DFT results

With r2SCAN meta-GGA, we obtain for wurtzite BeSe a total spin moment per formula unit of 0.00 μB.
With r2SCAN meta-GGA, we obtain for Li₂La₂Sb₃As (P4mm, tetragonal) a magnetic moment of 0.00 μB per formula unit.
Calculations on Gd₂Pd₅Se₂S₆ (C222, orthorhombic) with r2SCAN meta-GGA yield a total magnetic moment of 0.00 μB/formula unit.
With r2SCAN meta-GGA, we obtain for Hf2CrIn (P4/mmm) a total spin moment per formula unit of 0.00 μB.
Calculations on FeGaGe (Fddd) with HSE12s yield a net magnetic moment of 2.21 μB per formula unit.
Calculations on Cs₄Bi₂MnCl₁₂ (R3̄m, rhombohedral) with r²SCAN+U+rVV10 yield a total spin moment per formula unit of 0.00 μB.
Calculations on MnPd₃ (P6₃/mmc, hexagonal) with r2SCAN meta-GGA yield a total magnetic moment per formula unit of 5.0 μB.
Calculations on SmOF (R3̄m, rhombohedral) with DFT (PBEsol) (remark: other calculations of this phase find no net moment) yield a net magnetic moment per f.u. of 5.00 μ_B.